r²SCAN predicts that tetragonal NiPdGe in P4/nmm, no. 129 has a thermal expansion at 300 K (a) of 12.1 ppm/K, a thermal expansion at 300 K (b) of 12.1 ppm/K and a thermal expansion at 300 K (c) of 12.3 ppm/K.

r²SCAN predicts that monoclinic La<sub>3</sub>NiC<sub>4</sub> in C2/m, no. 12 has a shear modulus of 28.1 GPa, a Young's modulus of 76.3 GPa, a Poisson ratio of 0.36, a density of 6.29 g/cm³, a hydrostatic bulk modulus of 88.5 GPa and a universal anisotropy index of 6.2.

HSE06 + spin-orbit coupling gives the interface of SiGe (Ge content 96.875%) with AlAsP (P content 43.75%), coherently strained to (110)-oriented GaAs (remark: this method failed a lab check: barrier for electrons) an electron barrier from the first layer into the second of -0.119 eV.

GGA-PBEsol gives Ta4NbC4 in I4/m a bulk modulus of 289 GPa.

r²SCAN predicts that cubic Ba<sub>2</sub>GaNbO<sub>6</sub> in Fm-3m, no. 225 has an electrons per atom (filled shells, Nb 4d) of 2.7, a band centre from the valence band top (filled shells, Nb 4d) of -3.27 eV, an electrons per atom (filled shells, O 2p) of 5.1 and a band centre from the valence band top (filled shells, O 2p) of -1.85 eV.

GGA-PBEsol gives orthorhombic Y<sub>2</sub>Mn<sub>2</sub>Ga in Cmmm, no. 65 a formation energy of -0.1 eV per atom.

r²SCAN predicts that orthorhombic La<sub>4</sub>GaCBi in Cmcm, no. 63 has a nearest neighbours (La–C) of 2.39 Å, a nearest neighbours (La–Ga) of 3.11 Å and a nearest neighbours (La–Bi) of 3.36 Å.

HSE predicts that orthorhombic Mg<sub>5</sub>Ag<sub>6</sub>Al in Immm, no. 71 (at the lattice parameters of Mg<sub>5</sub>Ag<sub>6</sub>In) has a calculated band gap of 0.0 eV.

PBEsol+D3 gives monoclinic Hg<sub>3</sub>S<sub>2</sub>Se in Cc, no. 9 (remark: doubtful: it includes the strain energy of another functional's geometry) a formation energy of -0.2 eV per atom.

r2SCAN shifted to the HSE06 gap gives orthorhombic Ba<sub>5</sub>Sb<sub>2</sub>O<sub>10</sub> in Cmc2<sub>1</sub>, no. 36 a refractive index at 589 nm (along a) of 1.91, a refractive index at 589 nm (along b) of 1.93 and a refractive index at 589 nm (along c) of 1.97.

r2SCAN+U predicts that monoclinic Cs<sub>2</sub>SrVO<sub>4</sub> in P2<sub>1</sub>/m, no. 11 has a largest atomic moment of 0.69 μB, a magnetisation of 0.00 T and a lead of parallel spins over the best other order of -1 meV per magnetic atom.

an optimally tuned hybrid (PBE-based, with a spin-orbit correction) gives orthorhombic Mg<sub>2</sub>HgSe<sub>3</sub> in Cmc2<sub>1</sub>, no. 36 a calculated excess of the least direct gap over the band gap, by the optimally tuned hybrid of 0.00 eV.

r²SCAN gives V3Co3Ga2 in R3m a largest spin moment within a sphere of 1.55 μB.

r²SCAN gives Ta<sub>3</sub>AlC<sub>2</sub> MAX phase(0001) surface (slab: large) an adsorption energy of F by r2SCAN of -2.416 eV.

r²SCAN gives monoclinic Sr<sub>2</sub>Ga<sub>2</sub>SiO<sub>7</sub> in P2<sub>1</sub>, no. 4 a mean phonon frequency (Sr) of 134 cm-1, a mean phonon frequency (Ga) of 254 cm-1, a mean phonon frequency (Si) of 587 cm-1 and a mean phonon frequency (O) of 464 cm-1.

HSE06 + spin-orbit coupling gives Ag2GaAlTe4 in I-4 a undoped carriers of each sign (900 K) of 2.3e+15 per cm³.

r2SCAN+rVV10 predicts that monoclinic LiTl<sub>3</sub>U<sub>2</sub>Se<sub>6</sub> in C2/m, no. 12 has a magnetisation of 0.14 T and a spin polarisation at Fermi level of 100 %.

r²SCAN predicts that rhombohedral TlCoF<sub>6</sub> in R-3, no. 148 has a net magnetic moment of 0.5 μB per atom.

r²SCAN predicts that La₄AgSiN in Cmcm has a mean Bader basin volume (La) of 25.3 Å³, a mean Bader basin volume (Ag) of 38.6 Å³, a mean Bader basin volume (Si) of 39.6 Å³ and a mean Bader basin volume (N) of 15.0 Å³.

r2SCAN+rVV10 predicts that tetragonal AgIn<sub>3</sub>Te<sub>4</sub> in P-4m2, no. 115 has a distance to the next valence band of 0.20 eV.

r2SCAN+rVV10 gives monoclinic C<sub>4</sub>H<sub>5</sub>CuN<sub>2</sub>S<sub>3</sub> in P2<sub>1</sub>/c, no. 14 an electron mass (at 8° from c) of 2.6 m_e, an electron mass (along b) of 5.9 m_e and an electron mass (at 8° from the normal to the bc plane) of 18 m_e.

r²SCAN predicts that tetragonal Sn<sub>2</sub>CrTe<sub>2</sub>F<sub>2</sub> in P-4m2, no. 115 (+3% equibiaxial strain in (001)) (remark: not the ground state) has a strain normal to the (001) plane of -3.440 %.

r²SCAN predicts that a complex of the O vacancy and a C-for-O substitution in monoclinic gallium oxide (remark: the host may rearrange around C_O–v_O(+4)) has a transition level above valence band (+4/+2) of 0.85 eV.

r2SCAN+D3(BJ) predicts that a 2D sheet of rhombohedral nickel phosphorus triselenide in R-3, no. 148 (2 layers thick) (remark: not the ground state) has a surface ionization energy of 5.2 eV.